First-principles data

Within DFT (r2SCAN), PdNiSi (P4/nmm) is found to have a unit-cell volume (6 atoms) of 75.41 Å³ and a volume per atom of 12.57 Å³.

tetragonal Ca2Pd2H (I4/mmm, #139) was studied in DFT (r2SCAN), where its unit-cell volume (10 atoms) equals 177.4 Å³.

MgAuGa (P-62m) was studied in DFT (r2SCAN), where its unit-cell volume equals 158.7 Å³, its number of formula units Z equals 3 and its volume per atom equals 17.63 Å³.

Within PET-OMat-S (machine-learned potential), hexagonal Mn5Ge3 (P63/mcm, #193) is found to have a unit-cell volume of 219.8 Å³ and a number of formula units Z of 2.

orthorhombic NaSr4SnSe3S (Pmmn, #59) was studied in DFT (r2SCAN), where its unit-cell volume equals 2427 Å³ and its number of atoms in the cell equals 80.

monoclinic Co3NiSi8 (C2/m, #12) was studied in DFT (PBEsol), where its unit-cell volume (Z = 2) equals 301.4 Å³.

orthorhombic Ta3MoCo2 (Fmm2, #42) was studied in EAM (force field), where its unit-cell volume equals 365.5 Å³ and its number of formula units Z equals 4.

Within DFT (r2SCAN), tetragonal AgYS2 (I41/amd, #141) is found to have a unit-cell volume of 351.5 Å³ and a number of atoms in the cell of 16.

Within SevenNet-l3i5 (machine-learned potential), HfTa5Ti4Si6 (Amm2) is found to have a unit-cell volume of 504.9 Å³, a number of formula units Z of 2 and a volume per atom of 15.78 Å³.

tetragonal In4Al2Sb3As3 (P-4m2, #115) was studied in GAM, where its unit-cell volume equals 384.8 Å³ and its number of formula units Z equals 1.

Within hybrid DFT (HSE06), Y2AsTe (R-3m) is found to have a unit-cell volume (hexagonal axes) of 320.3 Å³, a number of atoms in the cell of 12 and a volume per atom of 26.69 Å³.

Within rev-vdW-DF2, orthorhombic Nb2IrCo5 (Amm2, #38) is found to have a unit-cell volume of 197.9 Å³ and a number of formula units Z of 2.